Q: What does r2SCAN give for Ga₄ScSr (space group P6/mmm)?
A: The E_hull is 27 meV per atom, the cohesive energy E_c is 3.45 eV atom⁻¹, the DOS(E_F) is 0.28 per eV per atom, the bare Sommerfeld coefficient is 3.96 mJ/(mol K²) and the crystallographic density D_x is 5.21 g cm⁻³.

Q: What does r2SCAN give for ZnY₃Ge₃ (space group C2/m)?
A: The E_hull is 52 meV per atom, the cohesive energy E_c is 4.48 eV atom⁻¹, the DOS(E_F) is 0.43 per eV per atom, the bare Sommerfeld coefficient is 7.07 mJ/(mol K²) and the crystallographic density D_x is 6.08 g cm⁻³.

Q: What does r2SCAN give for Zr₄Hf₃P₈ (space group C2/m)?
A: The E_hull is 49 meV per atom, the cohesive energy E_c is 5.97 eV atom⁻¹, the DOS(E_F) is 0.36 per eV per atom, the bare Sommerfeld coefficient is 12.8 mJ/(mol K²), the crystallographic density D_x is 6.62 g cm⁻³ and the spin-orbit-corrected formation energy per atom is -1.368 eV atom⁻¹.

Task: estimate the r2SCAN result for Co₈Ge₂B₃ (space group Pmmn).
Answer: E_hull 69 meV per atom, cohesive energy E_c 5.03 eV atom⁻¹, DOS(E_F) 0.44 per eV per atom, bare Sommerfeld coefficient 13.5 mJ/(mol K²) and crystallographic density D_x 8.42 g cm⁻³

Task: estimate the r2SCAN result for YCo3B2 (space group P6/mmm).
Answer: E_hull 34 meV per atom, cohesive energy E_c 5.52 eV atom⁻¹, DOS(E_F) 0.32 per eV per atom, bare Sommerfeld coefficient 4.56 mJ/(mol K²) and crystallographic density D_x 7.40 g cm⁻³
Experiment gives it a Sommerfeld coefficient of 13.92 mJ/(mol K²) (specific heat).

Q: What does r2SCAN give for ordered HfNiPdIn₀.₅Al₀.₅ (space group P4̄m2)?
A: The E_hull is 68 meV per atom, the cohesive energy E_c is 5.15 eV atom⁻¹, the DOS(E_F) is 0.59 per eV per atom, the bare Sommerfeld coefficient is 5.56 mJ/(mol K²), the crystallographic density D_x is 10.91 g cm⁻³ and the spin-orbit-corrected formation energy per atom is -0.626 eV atom⁻¹.

Q: What does r2SCAN give for Sc3ZrIn4 (space group Pmma)?
A: The E_hull is 37 meV per atom, the cohesive energy E_c is 3.91 eV atom⁻¹, the DOS(E_F) is 0.52 per eV per atom, the bare Sommerfeld coefficient is 9.84 mJ/(mol K²) and the crystallographic density D_x is 6.39 g cm⁻³.

Q: What does r2SCAN give for In₂ZnY (space group P4/mmm)?
A: The E_hull is 45 meV per atom, the cohesive energy E_c is 3.06 eV atom⁻¹, the DOS(E_F) is 0.29 per eV per atom, the bare Sommerfeld coefficient is 2.76 mJ/(mol K²) and the crystallographic density D_x is 7.13 g cm⁻³.

Q: What does r2SCAN+rVV10 give for HfCrSe₄ (space group P2/m)?
A: The E_hull is 60 meV per atom, the cohesive energy E_c is 4.61 eV atom⁻¹, the DOS(E_F) is 0.42 per eV per atom, the bare Sommerfeld coefficient is 5.94 mJ/(mol K²), the crystallographic density D_x is 6.68 g cm⁻³ and the spin-orbit-corrected formation energy per atom is -1.067 eV atom⁻¹.

Task: estimate the r2SCAN result for Ni9SnGe2 (space group P4/mmm).
Answer: E_hull 9 meV per atom, cohesive energy E_c 4.61 eV atom⁻¹, DOS(E_F) 0.45 per eV per atom, bare Sommerfeld coefficient 12.6 mJ/(mol K²), crystallographic density D_x 9.51 g cm⁻³ and spin-orbit-corrected formation energy per atom -0.199 eV atom⁻¹

Q: What does r2SCAN give for Fe₂Sc₂CP₂ (space group C2/m)?
A: The E_hull is 137 meV per atom, the cohesive energy E_c is 5.37 eV atom⁻¹, the DOS(E_F) is 0.48 per eV per atom, the bare Sommerfeld coefficient is 7.91 mJ/(mol K²) and the crystallographic density D_x is 4.99 g cm⁻³.

Q: What does r2SCAN give for CuHf₂C (space group Cmcm)?
A: The E_hull is 51 meV per atom, the cohesive energy E_c is 6.66 eV atom⁻¹, the DOS(E_F) is 0.47 per eV per atom, the bare Sommerfeld coefficient is 4.44 mJ/(mol K²), the crystallographic density D_x is 12.03 g cm⁻³ and the spin-orbit-corrected formation energy per atom is -0.608 eV atom⁻¹.

Task: estimate the r2SCAN result for Co₄LaCaB₄ (space group P4/mmm).
Answer: E_hull 3 meV per atom, cohesive energy E_c 5.36 eV atom⁻¹, DOS(E_F) 0.35 per eV per atom, bare Sommerfeld coefficient 8.2 mJ/(mol K²) and crystallographic density D_x 5.95 g cm⁻³

Task: estimate the r2SCAN result for Zr₃PdS₆ (space group R3̄).
Answer: E_hull 28 meV per atom, cohesive energy E_c 5.48 eV atom⁻¹, DOS(E_F) 0.12 per eV per atom, bare Sommerfeld coefficient 2.9 mJ/(mol K²) and crystallographic density D_x 4.55 g cm⁻³

Task: estimate the r2SCAN result for NbTa₃Ca₃N₈ (space group R3̄m).
Answer: E_hull 53 meV per atom, cohesive energy E_c 6.36 eV atom⁻¹, DOS(E_F) 0.22 per eV per atom, bare Sommerfeld coefficient 7.7 mJ/(mol K²), crystallographic density D_x 7.60 g cm⁻³ and spin-orbit-corrected formation energy per atom -1.364 eV atom⁻¹

Task: estimate the r2SCAN result for Ni₁₀HfCa (space group Pmmm).
Answer: E_hull 33 meV per atom, cohesive energy E_c 4.75 eV atom⁻¹, DOS(E_F) 0.75 per eV per atom, bare Sommerfeld coefficient 21.1 mJ/(mol K²), crystallographic density D_x 8.67 g cm⁻³ and spin-orbit-corrected formation energy per atom -0.172 eV atom⁻¹

Q: What does r2SCAN+rVV10 give for PdRb₄SbCl₁₂ (space group P4/mmm)?
A: The E_hull is 0.0 meV per atom, the cohesive energy E_c is 3.04 eV atom⁻¹, the DOS(E_F) is 0.23 per eV per atom, the bare Sommerfeld coefficient is 9.9 mJ/(mol K²), the crystallographic density D_x is 3.39 g cm⁻³ and the spin-orbit-corrected formation energy per atom is -1.573 eV atom⁻¹.

Q: What does r2SCAN give for MgSc₄O (space group C2/c)?
A: The E_hull is 67 meV per atom, the cohesive energy E_c is 4.48 eV atom⁻¹, the DOS(E_F) is 0.88 per eV per atom, the bare Sommerfeld coefficient is 12.54 mJ/(mol K²) and the crystallographic density D_x is 3.06 g cm⁻³.

Task: estimate the r2SCAN result for WTa₃ (space group Pm3̄n).
Answer: E_hull 82 meV per atom, cohesive energy E_c 7.94 eV atom⁻¹, DOS(E_F) 1.22 per eV per atom, bare Sommerfeld coefficient 11.56 mJ/(mol K²), crystallographic density D_x 16.97 g cm⁻³ and spin-orbit-corrected formation energy per atom 0.017 eV atom⁻¹

Q: What does r2SCAN give for Fe₂HfSiC (space group Cmcm)?
A: The E_hull is 176 meV per atom, the cohesive energy E_c is 5.99 eV atom⁻¹, the DOS(E_F) is 0.33 per eV per atom, the bare Sommerfeld coefficient is 3.95 mJ/(mol K²), the crystallographic density D_x is 8.92 g cm⁻³ and the spin-orbit-corrected formation energy per atom is -0.398 eV atom⁻¹.

Task: estimate the r2SCAN+rVV10 result for Bi4Se2S (space group R-3m).
Answer: E_hull 11 meV per atom, cohesive energy E_c 2.97 eV atom⁻¹, DOS(E_F) 0.08 per eV per atom, bare Sommerfeld coefficient 1.26 mJ/(mol K²), crystallographic density D_x 8.13 g cm⁻³ and spin-orbit-corrected formation energy per atom -0.254 eV atom⁻¹
In the lab, Bi4Se2S (R-3m) shows a density of 8.12 g/cm³ (laitakarite).

Q: What does r2SCAN give for ZnFe₅Sc₂B₂ (space group P4/mbm)?
A: The E_hull is 185 meV per atom, the cohesive energy E_c is 4.70 eV atom⁻¹, the DOS(E_F) is 0.49 per eV per atom, the bare Sommerfeld coefficient is 11.4 mJ/(mol K²) and the crystallographic density D_x is 6.34 g cm⁻³.

Q: What does r2SCAN give for Pd₁₄VTi (space group P4/mmm)?
A: The E_hull is 23 meV per atom, the cohesive energy E_c is 4.44 eV atom⁻¹, the DOS(E_F) is 1.00 per eV per atom, the bare Sommerfeld coefficient is 37.6 mJ/(mol K²) and the crystallographic density D_x is 11.16 g cm⁻³.

Q: What does r2SCAN give for RuCoSe₄ (space group P2₁/c)?
A: The E_hull is 22 meV per atom, the cohesive energy E_c is 3.93 eV atom⁻¹, the DOS(E_F) is 0.25 per eV per atom, the bare Sommerfeld coefficient is 3.60 mJ/(mol K²) and the crystallographic density D_x is 7.54 g cm⁻³.